First-principles data

Compound; Space group; Theory; Remark; Result
Cr4Al3; I4/mmm; TASK; "doubtful; other calculations of this phase find no net moment"; total magnetic moment 0.81 μB per formula unit
Mn2HfZr2S8; C2/m; LDA; another spin order may be lower; total spin moment per formula unit 9.47 μB
VRu2P; Cmcm; r2SCAN; -; magnetic moment 0.00 μB/formula unit
NaNbOF4; C2; r²SCAN+rVV10; -; net moment 0.00 μB/formula unit
YFe3Ni4O12; Im-3; r2SCAN; another spin order may be lower; total magnetization per formula unit 5.0 Bohr magnetons
MoRuIr6Co4; P-1; LDA; another spin order may be lower; net magnetisation 1.36 μB per formula unit
Mn2HgGa; P4/mmm; LDA; other calculations of this phase find no net moment; total magnetic moment 5.36 μB/formula unit
Na2CuSiO4; P42/m; r²SCAN+U; -; net moment 1.00 μB/formula unit
NaInI4; Pmn21; r²SCAN+rVV10; -; magnetic moment per formula unit 0.00 μB
AlO(OH); Pmn21; r2SCAN; -; total magnetic moment per formula unit 0.00 μB
Li2CuO2; Immm; r2SCAN; -; magnetic moment per formula unit 0.00 μB
TiNbRu2; Pm-3m; PBEsol; -; net magnetisation 0.00 μB per formula unit